DFT results

r2SCAN predicts that a CuAl2/β-Ga2O3(001) Schottky contact has an interface energy of -2.64 J/m².
r2SCAN predicts that an YGa6/GaN(0001) Schottky contact has an interface energy of 1.31 J/m².
r2SCAN gives a RhSn2/4H-SiC(000-1) Schottky contact an interface energy of 1.32 J/m².
r2SCAN gives a Ti2In5/InP(100) Schottky contact an interface energy of 0.52 J/m².
r2SCAN gives RhIn on GaP(001) an interface energy of 0.88 J/m².
r2SCAN predicts that a CoGa/InP(100) Schottky contact has an interface energy of 0.84 J/m².
r2SCAN predicts that an ErPt3/4H-SiC(0001) Schottky contact has an interface energy of 1.32 J/m².
r2SCAN predicts that a Pd2B/BAs(110) Schottky contact has an interface energy of 1.26 J/m².
r2SCAN gives a Pt/BAs(110) Schottky contact an interface energy of -0.0716 J/m².
r2SCAN predicts that a WIr3/3C-SiC(110) Schottky contact has an interface energy of 2.05 J/m².
r2SCAN gives an YB2/GaN(000-1) Schottky contact an interface energy of 0.19 J/m².
r2SCAN predicts that a ScAs/AlN(0001) Schottky contact has an interface energy of 2.24 J/m².
r2SCAN predicts that a ScPd3/Ge(111) Schottky contact has an interface energy of 0.26 J/m².
r2SCAN predicts that a VB/c-BN(001) Schottky contact has an interface energy of 4.87 J/m².
r2SCAN gives a CaSi2/CdS(0001) Schottky contact an interface energy of -1.94 J/m².
r2SCAN predicts that a LaC2/diamond(111) Schottky contact has an interface energy of 3.47 J/m².